Heusler Ni2LiGe in Fm-3m, No. 225 by r2SCAN meta-GGA → conventional cell volume (Z = 4) 178.3 Å³, volume per atom 11.15 Å³
NaCl-type germanium arsenide by r2SCAN meta-GGA → cell volume (Z = 4) 155.3 Å³
trigonal indium antimonate in P3121, No. 152 by DFT (PBEsol) → volume of the conventional unit cell 298.6 Å³, number of atoms in the cell 18
orthorhombic Sn3NiFe2 in Cmmm, No. 65 by r2SCAN meta-GGA → unit cell volume 214.8 Å³, number of atoms in the cell 12
orthorhombic Ga2PbO4 in Ama2, No. 40 by HSE06 hybrid DFT → volume of the unit cell 430.6 Å³, number of atoms in the cell 28
monoclinic Hf2SSeTe2 in Pm, No. 6 by BEEF-vdW → unit-cell volume (6 atoms) 176.6 Å³
monoclinic SnCa4As7 in Cm, No. 8 by HSE06 hybrid DFT → conventional cell volume (24 atoms) 567.0 Å³
In2GaSe3 in Immm by PET-MAD-S 1.6 (machine-learned potential) → conventional cell volume 286.6 Å³, number of formula units Z 2
tetragonal SnTiBa2O6 in P4mm, No. 99 by PET-MAD-S 1.6+D3(BJ) (machine-learned potential) → volume of the unit cell (Z = 1) 134.2 Å³, volume per atom 13.42 Å³
CsK2Cu3As2 in R-3m by DFT (PBEsol) → volume of the unit cell (hexagonal axes) 600.1 Å³, number of formula units Z 3, volume per atom 25.00 Å³
trigonal TiSi3C4 in P3m1, No. 156 by DFT (PBEsol) → unit cell volume 175.0 Å³, number of formula units Z 2
rock-salt NaF in Fm-3m by PET-MAD-S 1.6+D3(BJ) (machine-learned potential) → cell volume (8 atoms) 95.13 Å³
CdI2-type nickel dioxide by vdW-DF-C09 → unit-cell volume 28.01 Å³, number of formula units Z 1
MgAgP in P4/nmm by HSE06 hybrid DFT → volume of the conventional unit cell 106.2 Å³, number of atoms in the cell 6
L11 CoPt by DFT (PBEsol) → cell volume (hexagonal axes) 78.23 Å³, number of atoms in the cell 6, volume per atom 13.04 Å³
monoclinic Ga2Al3InPAs5 in Cm, No. 8 by r2SCAN meta-GGA → unit-cell volume (Z = 2) 558.5 Å³
monoclinic AgF4 in P21/c, No. 14 by DFT (PBE) → unit cell volume (Z = 2) 166.5 Å³
tetragonal Cu3YBa2O8 in P4/mmm, No. 123 by r2SCAN meta-GGA → unit cell volume (Z = 1) 172.3 Å³
Sr2CaRuO6 in I4/m by DFT (PBEsol) → unit cell volume (20 atoms) 266.3 Å³
hexagonal Au6Ag2Si in P-62m, No. 189 by r2SCAN meta-GGA → unit cell volume 156.4 Å³, number of atoms in the cell 9
tetragonal nickel monosulfide in P4/nmm, No. 129 by DFT-LDA → conventional cell volume (Z = 2) 60.00 Å³
cubic InAgRb2F6 in Fm-3m, No. 225 by rSCAN → cell volume (Z = 4) 704.4 Å³, volume per atom 17.61 Å³
cubic mercuric telluride in F-43m, No. 216 by DFT (PBEsol) (remark: doubtful) → unit cell volume (8 atoms) 276.2 Å³, volume per atom 34.53 Å³
cubic lanthanum orthoferrite in Im-3, No. 204 by r2SCAN+U → unit cell volume 486.4 Å³, number of atoms in the cell 40, volume per atom 12.16 Å³
NaCl-type tin monoselenide by r2SCAN meta-GGA → unit-cell volume (8 atoms) 217.4 Å³
cubic Pt6La4O19 in I23, No. 197 by r2SCAN meta-GGA → unit-cell volume (Z = 2) 744.7 Å³
cubic SiSn in F-43m, No. 216 by PET-MAD-S 1.6 (machine-learned potential) → cell volume V (8 atoms) 219.2 Å³
monoclinic Ni7IrSi8 in Cm, No. 8 by GFN1-xTB (tight binding) (remark: doubtful: it relaxed to a cell whose proportions differ from the given one's by over 8%) → volume of the conventional unit cell (Z = 2) 450.0 Å³
tetragonal AlHgCu2S4 in I-42m, No. 121 by r2SCAN+rVV10 → unit cell volume 312.6 Å³, number of atoms in the cell 16
tetragonal GeSi3 in I-42d, No. 122 by PET-OMat-S (machine-learned potential) → unit-cell volume (16 atoms) 338.0 Å³
tetragonal MoV7 in I4/mmm, No. 139 by HSE06 hybrid DFT → unit cell volume (Z = 2) 212.6 Å³, volume per atom 13.29 Å³
monoclinic Ti3HfSi2Ge2 in Pm, No. 6 by DFT (PBE) → volume of the unit cell 129.4 Å³, number of atoms in the cell 8